Simulation summary

When PtS2Te2Ti (P2/m) is calculated with rev-vdW-DF2, the ⟨d⟩ from the Ti site to its 4 NNs is 2.442 Å.
We ran r²SCAN on Ba2Mg(BO3)2 (R-3m) and found that its energy spacing of the two uppermost valence bands is 0.23 eV.
When mobile electrons in BeMgSe2 (I-42d) is calculated with r²SCAN with spin–orbit coupling, the thermoelectric power (TEP) at 300 K with doping of 1e+18 per cubic centimetre is -372 uV/K, the thermoelectric power (TEP) at 300 K with doping of 1e+19 per cubic centimetre is -185 uV/K and the thermoelectric power (TEP) at 300 K with doping of 1e+20 per cubic centimetre is -55 uV/K.
We ran vdW-DF3-opt2 on K3Sb2 (C2/c) and found that its near-Fermi-level density of states (DOS, window half-width ≈ 0.2 eV) is 0.795 states/eV per atom.